Computed values

We ran r2SCAN+rVV10 on P-421m AgYTe2(001) on P42/nmc HfO2(001) and found that its work of separation is 0.677 J/m², its shortest distance across is 2.28 Å and its interface dipole is -0.0167 eV.
We ran HSE06 on monoclinic InO3Ta (C2/m) and found that its electronic permittivity is 5.05, its refractive index is 2.25, its birefringence is 0.198, its reflectance below the gap is 0.148 and its electronic polarisability is 11.7 Å³ per formula unit.
We ran r2SCAN on N on O's site next to Sc on Hf's site in monoclinic HfO2 (P21/c) and found that its transition level above valence band (+2/+1) is 0.83 eV and its transition level above valence band (+1/-2) is 1.33 eV.
We ran PBEsol on tetragonal CaLaTe4Y2 (P4/mmm) and found that its formation energy is -1.47 eV per atom.
When CuSiO3 (Pmma) is calculated with r2SCAN, the spin polarisation of a current along its best direction is 0.00 %, the largest altermagnetic splitting is 0.00 eV, the mean altermagnetic splitting is 0.000 eV and the lead of the best altermagnetic order over the best other is -0.6 meV per magnetic atom.
When monoclinic C2CuEuO6 (C2/c) is calculated with r2SCAN, the volume is 11.3 Å³ per atom.
We ran r2SCAN on orthorhombic CuLu2RbS3Se (Cmcm) and found that its distance to the next valence band is 0.15 eV.
We ran r2SCAN+rVV10 on the (10-11) face of rhombohedral CdIn4SSb4 (R3m) (outermost layer half a layer of Sb, subsurface In and S) and found that its work function is 4.56 eV.
When La2IrZn3 (Cm) is calculated with r2SCAN, the mean Bader basin volume (La) is 22.5 Å³, the mean Bader basin volume (Ir) is 26.9 Å³ and the mean Bader basin volume (Zn) is 19.0 Å³.
We ran r2SCAN+D3(BJ)-ATM on tetragonal CsLiO2Zn (I-4m2) and found that its mean electronic relative permittivity is 3.594, its long-wavelength refractive index (mean over directions) is 1.896 and its birefringence (extraordinary less ordinary index) is -0.037.
When orthorhombic Bi3HfZr2 (Cmcm) is calculated with r2SCAN+rVV10, the reflectance (450 nm) is 46 %, the reflectance (550 nm) is 50 %, the reflectance (633 nm) is 51 % and the reflectance (650 nm) is 51 %.
When monoclinic Cl2HgO2Sr2 (C2/m) ((001) plane strained biaxially by -1%) is calculated with HSE06, the calculated band gap is 5.02 eV.
We ran band alignment (HSE06, as a correction to r2SCAN+U) on the (010) face of monoclinic CaO4W (P2/c) (against: InP) and found that its barrier for electrons from InP by HSE06 is 1.02 eV, its barrier for holes from InP by HSE06 is 2.59 eV and its limiting barrier from InP by HSE06 at the most stable face is 1.02 eV.
We ran r2SCAN on trigonal S2SeY3 (P-3m1) (remark: metallic, and in good metals electrons carry most of the heat) and found that its electronic thermal conductivity by Wiedemann Franz at 300 K is 19 W/(m K), its bulk over shear modulus is 2.15, its longitudinal sound speed is 5.43 km/s, its transverse sound speed is 2.91 km/s, its mean sound speed is 3.25 km/s, its Debye temperature is 345 K and its minimum lattice thermal conductivity is 0.80 W/(m K).
We ran r2SCAN on the (010) face of monoclinic Ir4Pt4TaW3 (C2/m) and found that its surface energy is 2.72 J/m².
When SrZnNi(PO4)2 (P-1) is calculated with r2SCAN+U, the volume is 11.8 Å³ per atom.